Calculated properties

LiGaAl3As3Se2 (space group Imm2)
functional: DFT-r2SCAN
K_0: 57 GPa